## L21 AlZrPd<sub>2</sub>
r2SCAN meta-GGA results
imaginary dielectric function ε<sub>2</sub> (interband only) at 0.5 eV: 40
imaginary dielectric function ε<sub>2</sub> (interband only) at 0.75 eV: 49
imaginary dielectric function ε<sub>2</sub> (interband only) at 1 eV: 33
imaginary dielectric function ε<sub>2</sub> (interband only) at 1.25 eV: 17
imaginary dielectric function ε<sub>2</sub> (interband only) at 1.5 eV: 11
imaginary dielectric function ε<sub>2</sub> (interband only) at 2 eV: 9.2

## V2MoCr2 (R-3m)
r2SCAN meta-GGA results
imaginary dielectric function ε<sub>2</sub> (interband only) at 0.5 eV: 113
imaginary dielectric function ε<sub>2</sub> (interband only) at 0.75 eV: 53
imaginary dielectric function ε<sub>2</sub> (interband only) at 1 eV: 47
imaginary dielectric function ε<sub>2</sub> (interband only) at 1.25 eV: 38
imaginary dielectric function ε<sub>2</sub> (interband only) at 1.5 eV: 29
imaginary dielectric function ε<sub>2</sub> (interband only) at 2 eV: 33

## YZr2Pb (Cmcm)
r2SCAN meta-GGA results
imaginary dielectric function ε<sub>2</sub> (interband only) at 3 eV: 14
imaginary dielectric function ε<sub>2</sub> (interband only) at 5 eV: 10

## Au<sub>5</sub>Fe (P-62m)
r2SCAN meta-GGA results
imaginary dielectric function ε<sub>2</sub> (interband only) at 0.5 eV: 58
imaginary dielectric function ε<sub>2</sub> (interband only) at 0.75 eV: 34
imaginary dielectric function ε<sub>2</sub> (interband only) at 1 eV: 26
imaginary dielectric function ε<sub>2</sub> (interband only) at 1.25 eV: 18
imaginary dielectric function ε<sub>2</sub> (interband only) at 1.5 eV: 16
imaginary dielectric function ε<sub>2</sub> (interband only) at 2 eV: 13

## PdMo<sub>2</sub>Ti<sub>3</sub> (P4/mmm)
r2SCAN meta-GGA results
imaginary dielectric function ε<sub>2</sub> (interband only) at 0.5 eV: 100
imaginary dielectric function ε<sub>2</sub> (interband only) at 0.75 eV: 75
imaginary dielectric function ε<sub>2</sub> (interband only) at 1 eV: 59
imaginary dielectric function ε<sub>2</sub> (interband only) at 1.25 eV: 37
imaginary dielectric function ε<sub>2</sub> (interband only) at 1.5 eV: 32
imaginary dielectric function ε<sub>2</sub> (interband only) at 2 eV: 22

## Ti5Al2C2N (R-3m)
r2SCAN meta-GGA results
imaginary dielectric function ε<sub>2</sub> (interband only) at 0.5 eV: 49
imaginary dielectric function ε<sub>2</sub> (interband only) at 0.75 eV: 28
imaginary dielectric function ε<sub>2</sub> (interband only) at 1 eV: 25
imaginary dielectric function ε<sub>2</sub> (interband only) at 1.25 eV: 23
imaginary dielectric function ε<sub>2</sub> (interband only) at 1.5 eV: 21
imaginary dielectric function ε<sub>2</sub> (interband only) at 2 eV: 18

## Ga<sub>8</sub>Ni<sub>4</sub>La (I4/mmm)
r2SCAN meta-GGA results
imaginary dielectric function ε<sub>2</sub> (interband only) at 0.5 eV: 64
imaginary dielectric function ε<sub>2</sub> (interband only) at 0.75 eV: 45
imaginary dielectric function ε<sub>2</sub> (interband only) at 1 eV: 36
imaginary dielectric function ε<sub>2</sub> (interband only) at 1.25 eV: 27
imaginary dielectric function ε<sub>2</sub> (interband only) at 1.5 eV: 24
imaginary dielectric function ε<sub>2</sub> (interband only) at 2 eV: 21

## GaNi<sub>2</sub>Ba<sub>2</sub> (R-3m)
r2SCAN+rVV10 results
imaginary dielectric function ε<sub>2</sub> (interband only) at 3 eV: 8.1
imaginary dielectric function ε<sub>2</sub> (interband only) at 5 eV: 4.1

## Pt2CuGe (P4/mmm)
r2SCAN meta-GGA results
imaginary dielectric function ε<sub>2</sub> (interband only) at 3 eV: 17
imaginary dielectric function ε<sub>2</sub> (interband only) at 5 eV: 8.6

## TiHfSbAs (P-6m2)
r2SCAN meta-GGA results
imaginary dielectric function ε<sub>2</sub> (interband only) at 0.5 eV: 54
imaginary dielectric function ε<sub>2</sub> (interband only) at 0.75 eV: 40
imaginary dielectric function ε<sub>2</sub> (interband only) at 1 eV: 32
imaginary dielectric function ε<sub>2</sub> (interband only) at 1.25 eV: 26
imaginary dielectric function ε<sub>2</sub> (interband only) at 1.5 eV: 20
imaginary dielectric function ε<sub>2</sub> (interband only) at 2 eV: 18

## SrPd4Sn2 (I4/mcm)
r2SCAN meta-GGA results
imaginary dielectric function ε<sub>2</sub> (interband only) at 3 eV: 8.5
imaginary dielectric function ε<sub>2</sub> (interband only) at 5 eV: 5.3

## Ti<sub>2</sub>O (Pnnm)
r2SCAN meta-GGA results
imaginary dielectric function ε<sub>2</sub> (interband only) at 0.5 eV: 33
imaginary dielectric function ε<sub>2</sub> (interband only) at 0.75 eV: 33
imaginary dielectric function ε<sub>2</sub> (interband only) at 1 eV: 29
imaginary dielectric function ε<sub>2</sub> (interband only) at 1.25 eV: 27
imaginary dielectric function ε<sub>2</sub> (interband only) at 1.5 eV: 24
imaginary dielectric function ε<sub>2</sub> (interband only) at 2 eV: 22